Simulation summary

When Li4LaAl8 in I4/mmm is calculated with PBE, the net spin moment is 0.00 μB per atom.